First-principles data

[DFT (r2SCAN)] Cr2FeNi (Pmmm, No. 47): mean Bader basin volume (Cr) = 11.6 Å³, mean Bader basin volume (Fe) = 12.6 Å³, mean Bader basin volume (Ni) = 13.8 Å³